First-principles data

Compound, Space group, Theory, Result
MgAgAu, Imm2, r2SCAN, conventional cell volume (Z = 2) 105.4 Å³; volume per atom 17.57 Å³
Nb2VSiGe5, C2, HSE06, conventional cell volume (18 atoms) 272.7 Å³; volume per atom 15.15 Å³
Hg(ClO4)2·6H2O, P-3m1, r²SCAN+rVV10, conventional cell volume (Z = 1) 278.4 Å³; volume per atom 9.600 Å³
Ca2Rh3GaSi4, P-4m2, r2SCAN, conventional cell volume 169.2 Å³; number of formula units Z 1
Hf3RhCo4Ir4, P2/m, PBEsol, conventional cell volume (Z = 1) 166.5 Å³
rubidium calcium chloride (RbCaCl3), P4/mbm, PET-MAD-S 1.6 (machine-learned potential), conventional cell volume (10 atoms) 302.7 Å³
KRbSe2O8F2, P1, PBEsol, conventional cell volume 236.2 Å³; number of formula units Z 1
SnSi3, P-3m1, revPBE, conventional cell volume 194.8 Å³; number of formula units Z 2